PdAuIn2 (P-3m1, #164) by r2SCAN → plasma frequency 7.53 eV, root mean square (RMS) electron velocity on the Fermi surface 10.9 ×10⁵ m/s, ρ0λ product 9.97 ×10⁻¹⁶ Ω m², ħω_p,min 5.70 eV, largest principal plasma frequency 8.30 eV, ρλ product along the best axis 8.30 ×10⁻¹⁶ Ω m²
Nb2BeB (Amm2, #38) by r2SCAN → plasma frequency 4.65 eV, root mean square (RMS) electron velocity on the Fermi surface 5.00 ×10⁵ m/s, ρ0λ product 12.0 ×10⁻¹⁶ Ω m², ħω_p,min 3.82 eV, largest principal plasma frequency 5.84 eV, ρλ product along the best axis 7.81 ×10⁻¹⁶ Ω m²
Li3MnPtO6 (C2) by r2SCAN → plasma frequency 0.56 eV, root mean square (RMS) electron velocity on the Fermi surface 1.04 ×10⁵ m/s, ρ0λ product 169 ×10⁻¹⁶ Ω m², ħω_p,min 0.51 eV, largest principal plasma frequency 0.65 eV, ρλ product along the best axis 130 ×10⁻¹⁶ Ω m²
Ta3W2Cr (Cmmm, #65) by r2SCAN → plasma frequency 4.06 eV, root mean square (RMS) electron velocity on the Fermi surface 3.68 ×10⁵ m/s, ρ0λ product 12.7 ×10⁻¹⁶ Ω m², ħω_p,min 3.64 eV, largest principal plasma frequency 4.73 eV, ρλ product along the best axis 9.31 ×10⁻¹⁶ Ω m²
La2Au3InGe4 (P-4m2) by r2SCAN → plasma frequency 3.09 eV, root mean square (RMS) electron velocity on the Fermi surface 5.18 ×10⁵ m/s, ρ0λ product 30.1 ×10⁻¹⁶ Ω m², ħω_p,min 2.09 eV, largest principal plasma frequency 3.48 eV, ρλ product along the best axis 24.6 ×10⁻¹⁶ Ω m²
TiPdGe (Pnma, #62) by r2SCAN → plasma frequency 0.82 eV, root mean square (RMS) electron velocity on the Fermi surface 2.10 ×10⁵ m/s, ρ0λ product 160 ×10⁻¹⁶ Ω m², ħω_p,min 0.72 eV, largest principal plasma frequency 0.92 eV, ρλ product along the best axis 129 ×10⁻¹⁶ Ω m²
Ti3Cr3Si5 (C2/m, #12) by r2SCAN → plasma frequency 1.73 eV, root mean square (RMS) electron velocity on the Fermi surface 1.68 ×10⁵ m/s, ρ0λ product 29.5 ×10⁻¹⁶ Ω m², ħω_p,min 1.15 eV, largest principal plasma frequency 2.48 eV, ρλ product along the best axis 15.7 ×10⁻¹⁶ Ω m²
ScHfZn6 (Amm2, #38) by r2SCAN → plasma frequency 4.46 eV, root mean square (RMS) electron velocity on the Fermi surface 5.70 ×10⁵ m/s, ρ0λ product 15.5 ×10⁻¹⁶ Ω m², ħω_p,min 3.51 eV, largest principal plasma frequency 4.98 eV, ρλ product along the best axis 12.4 ×10⁻¹⁶ Ω m²